Simulation summary

## Cs4Mg2Cd2Sb3As [Fmm2]
PBE0-1/3 results
calculated direct band gap: 2.016 eV

## Y2Cu2Bi [P4/mbm]
r²SCAN results
Y-site Vzz: -8.57 ×10²¹ V/m²
EFG asymmetry parameter η at the Y site: 0.21
Cu-site Vzz: 2.94 ×10²¹ V/m²
EFG asymmetry parameter η at the Cu site: 0.38
size of the Cu NMR quadrupolar coupling CQ: 15.6 MHz
highest Cu NQR frequency: 8.00 MHz

## ZnTaVO6 [P1], +3% equibiaxial strain in (001), other strain components zero
HSE12 results
calculated bandgap energy: 4.52 eV

## Ti2AuSi2 [P4/mbm]
r²SCAN results
titanium 3d density of states at the Fermi energy per eV per titanium atom: 1.06
gold 5d density of states at the Fermi energy per eV per gold atom: 0.083
silicon 3p density of states at the Fermi energy per eV per silicon atom: 0.073

## Sc3CoAl3Ge2 [P-62m], ε_biax = +0.5% in the (10-10) plane
GGA-PBEsol results
electronic density of states near the Fermi level (within about 0.2 eV): 0.317 states/eV per atom
elastic strain energy: 0.624 meV atom⁻¹
⟨σ∥⟩ (tension positive): 1.177 GPa

## KBaYB6O12 [R3]
r²SCAN results
in-plane (ab) hole effective mass: 6.9 m₀
c-axis hole mass mh,c: 39 m₀

## In3AlSb4 [P-43m]
r2SCAN + SOC results
remark: The undoped crystal's own electrons and holes change the coefficient by 10 μV/K or more up to 10¹⁸ per cm³ at 600 K and up to 10¹⁹ at 900 K, and the second set's often at heavier doping and lower temperature too. Those values, of which some even have their sign reversed, hang on the gap, and on giving electrons and holes the same relaxation time. r2SCAN usually makes a gap too narrow. HSE06 gives these bands a gap of 0.60 eV
intrinsic Seebeck coefficient at 300 K with DOS scattering: -618 μV/K
intrinsic Seebeck coefficient at 600 K with DOS scattering: -292 μV/K
intrinsic Seebeck coefficient at 900 K with DOS scattering: -196 μV/K

## Rb3Pu2HfTe6 [C2/m]
r2SCAN+rVV10 results
avg. Bader vol. (Rb): 29.8 Å3
avg. Bader vol. (Pu): 24.3 Å3
avg. Bader vol. (Hf): 15.8 Å3
avg. Bader vol. (Te): 48.0 Å3

## a-C45N23Si17H15 (3.127 g/cc)
r2SCAN+rVV10 results
remark: a learned potential made the glass; the glass is under strong stress; the alloy has partly unmixed; this method failed its lab check; its conductivities tend to be low
Allen-Feldman thermal conductivity at 100 K: 0.452 W/mK
Allen-Feldman thermal conductivity at 150 K: 0.787 W/mK
Allen-Feldman thermal conductivity at 200 K: 1.07 W/mK
Allen-Feldman thermal conductivity at 250 K: 1.31 W/mK
Allen-Feldman thermal conductivity at 400 K: 1.75 W/mK
Allen-Feldman thermal conductivity at 500 K: 1.91 W/mK

## InBi on diamond(001)
r²SCAN results
specific interfacial energy: 4.44 J/m^2

## CsRb2CuO2 [Pnnm]
r2SCAN+rVV10 results
DOS effective mass md* of the conduction band: 0.56 m₀
effective density of states in the conduction band at 300 K: 1.1e+19 per cm³
ΔE to next CB: 0.94 eV
hole effective mass: 12 m₀
hole density-of-states effective mass: 21 m₀
hole effective density of states (Nv) at 300 K: 2.4e+21 per cm³

## LaMnC [P4/nmm]
r2SCAN+rVV10 results
mass per unit volume: 6.54 g/cm3
energy above the lowest-energy combination of other phases: 52 meV atom⁻¹
cohesive energy: 5.31 eV per atom
total density of states (TDOS) at EF: 0.65 per eV per atom

## In2B3As3Sb2 [Imm2], 16 GPa
PET-MAD-S 1.6 (machine-learned potential) results
remark: doubtful: it relaxed to a cell whose proportions differ from the given one's by over 8%
mean atomic volume: 17.8 A^3/atom

## Pd8Ga [I4/mmm]
r²SCAN results
average interband ε₂ between 800 and 2500 nm: 45

## tetragonal TlSe [I4/mcm], at a temperature of 300 K
r2SCAN+rVV10 results
wavenumber below which vibrational modes carry 50% of the heat current: 31 1/cm
wavenumber below which vibrational modes carry 90% of the heat current: 81 1/cm

## tetragonal LaVO4, Na at the La position (Na_La)
r2SCAN, against HSE06's band edges results
deepest defect level measured from the nearest band edge: 1.46 eV
defect emission peak energy: 2.41 eV
classical carrier capture barrier ΔEb: 2.05 eV